Computed values

Compound, Space group, Theory, Bulk modulus B [GPa]
monoclinic Y3IrSi3, C2/m, r2SCAN, 108
trigonal SnSi5C6, P3m1, PET-OMAD-S (machine-learned potential), 195
tetragonal MnPt, P4/mmm, r2SCAN, 182
hexagonal Ba8AgZn7(CO3)8F16, P-6, r2SCAN, 70
TiMo2CN2, P3m1, PET-OMat-S (machine-learned potential), 302
tetragonal Hf2Al3Ge3, P-4m2, r2SCAN, 113
triclinic C8H10Br3Cu2NO2, P-1, r2SCAN+rVV10, 17
tetragonal SrPbCl4, P4/mmm, SevenNet-0 (machine-learned potential), 33
PtPd2NiGe4, Pm, PET-OMat-S (machine-learned potential), 125
W2TiMoSe8, P3m1, rVV10, 48
FeGe2, P4/mmm, PBEsol, 141
orthorhombic LaY4S5, Immm, r2SCAN, 96